Simulation summary

| Crystal | Symmetry | Functional | Mean polar LO phonon energy [meV] |
|---|---|---|---|
| Ag₂CuPO₄ | P1 | r2SCAN meta-GGA | 34 |
| NaNdTiO₄ | P4/nmm | r2SCAN meta-GGA | 65 |
| chalcopyrite Ga₀.₅Al₀.₅N | - | r2SCAN meta-GGA | 99 |
| ordered Ba₀.₅Ca₀.₅AgAs | P3̄m1 | r²SCAN+rVV10 and r²SCAN | 15 |
| W₂MoS₆ | P3m1 | r²SCAN+rVV10 and r²SCAN | 47 |
| bismuth scandium oxide | R3m | r2SCAN meta-GGA | 67 |
| ordered Sc₀.₁₂₅Ga₀.₈₇₅N | Cm | r2SCAN meta-GGA | 90 |
| CaZnOSe | P6₃mc | r2SCAN meta-GGA | 42 |